rock-salt neodymium nitride by r²SCAN (remark: 4f levels left out) → energy above the convex hull 0.0 meV per atom, ρ_calc 7.67 g cm⁻³ [experiment: density = 7.691 g/cm³ (NaCl type)]
rhombohedral Ga1 O6 Rh1 Zn3 (space group No. 160) by r²SCAN → energy above the convex hull 32 meV per atom, cohesive energy 4.27 eV/atom, ρ_calc 6.27 g cm⁻³
monoclinic Ga1 I3 In1 Na1 (space group No. 11) by r²SCAN+rVV10 → energy above the convex hull 67 meV per atom, cohesive energy 2.60 eV/atom, ρ_calc 4.55 g cm⁻³, spin-orbit-corrected formation energy per atom -0.722 eV/atom
rhombohedral Cr1 F6 In3 (space group No. 148) by r²SCAN+U → energy above the convex hull 20 meV per atom, ρ_calc 5.15 g cm⁻³
triclinic Cu1 O8 Se2 Sr1 (space group No. 2) by r²SCAN+U → energy above the convex hull 64 meV per atom, ρ_calc 4.70 g cm⁻³
orthorhombic Np1 P2 S7 (space group No. 70) by r²SCAN+rVV10 → energy above the convex hull 0.0 meV per atom, cohesive energy 4.12 eV/atom, ρ_calc 3.40 g cm⁻³, spin-orbit-corrected formation energy per atom -0.758 eV/atom
RbUS3 (space group Pm-3m) by r²SCAN+rVV10 → energy above the convex hull 0.0 meV per atom, cohesive energy 4.85 eV/atom, ρ_calc 5.00 g cm⁻³
low gallium albite (NaGaSi3O8) by r²SCAN → energy above the convex hull 1 meV per atom, cohesive energy 5.89 eV/atom, ρ_calc 3.01 g cm⁻³
SrS3O9 (space group P21) by r²SCAN → energy above the convex hull 21 meV per atom, cohesive energy 4.51 eV/atom, ρ_calc 2.85 g cm⁻³
monoclinic As1 Ge1 Na1 O5 (space group No. 15) by r²SCAN → energy above the convex hull 0.0 meV per atom, cohesive energy 4.46 eV/atom, ρ_calc 4.70 g cm⁻³
triclinic Cr1 Mo1 O7 V1 (space group No. 2) by r²SCAN+U → energy above the convex hull 5 meV per atom, ρ_calc 3.70 g cm⁻³
ZnGa2Te2Se2 (space group P1) by r²SCAN+rVV10 → energy above the convex hull 15 meV per atom, cohesive energy 3.18 eV/atom, ρ_calc 5.45 g cm⁻³, spin-orbit-corrected formation energy per atom -0.584 eV/atom